Calculated properties

* Cs4Fe2O5 in C2/c: r2SCAN+U shifted to the HSE06 gap refractive index in the long-wavelength limit 1.83, clamped-ion dielectric permittivity ε(∞) 3.35, n(589 nm) 1.88, optical anisotropy Δn in the long-wavelength limit 0.098, optical birefringence at 589 nm 0.117, Abbe value 23
* zirconium molybdate in Pmn2_1: r2SCAN electron density-of-states effective mass 0.99 m₀, effective DOS N_c (T = 300 K) 2.5e+19 cm^-3, energy difference between the first and second conduction bands 0.24 eV, effective hole mass 3.8 m₀, density of states effective mass of holes 5.8 m₀, effective density of states for holes at T = 300 K 3.5e+20 cm^-3